Cr4MoTi in F-43m by r2SCAN => modulus of rigidity (G) 72.7 GPa, Young's modulus E 198 GPa, Poisson's ratio 0.36, D_calc 7.46 g/cm^3, B 244 GPa, universal anisotropy factor A_U 0.20
SnPd4Mn in C2/m by r2SCAN with spin–orbit coupling => magnetocrystalline anisotropy coefficient 0.073 MJ/m³, E_MAE 0.043 meV per magnetic atom
Cd2BiSbO6 in R3 by r2SCAN with spin–orbit coupling => spin splitting of the valence band 0.00 meV, spin splitting of the conduction band 5 meV, conduction band spin splitting parameter α_c 0.19 eV Å
ZnAuCsSe2 in Cmme by PBEsol => G_VRH 9.69 GPa, Hill Young's modulus E_H 25.48 GPa, polycrystalline Poisson's ratio ν (Hill average) 0.315
Cu2Pt5Ge in Pbam by r2SCAN => plasma frequency 3.88 eV, RMS Fermi velocity 3.51 ×10⁵ m/s, product of electrical resistivity ρ and carrier mean free path λ 13.1 ×10⁻¹⁶ Ω m², minimum plasma energy ħω_p 3.55 eV, ω_p,max 4.16 eV, figure of merit ρλ along the optimal transport axis 12.6 ×10⁻¹⁶ Ω m²
TiBa2PoO6 in Fm-3m by r2SCAN => average electron effective mass 2.10 m_e
HgSb2 in I41/amd by r2SCAN+rVV10 => ratio of absorption cross-section to particle volume for a small sphere suspended in water at wavelengths of 400 to 700 nm 7.7 μm²/μm³, ratio of absorption cross-section to particle volume for a small sphere suspended in water at wavelengths of 700 to 1350 nm 2.1 μm²/μm³
Rh2ThSi2 in I4/mmm by r2SCAN => V_zz at the Th nucleus -11.6 ×10²¹ V/m², η of the EFG at Th 0.00, size of the Th NMR quadrupolar coupling C_Q 869 MHz, frequency of the uppermost Th NQR line 261 MHz, V_zz at the Rh nucleus -2.87 ×10²¹ V/m², η of the EFG at Rh 0.00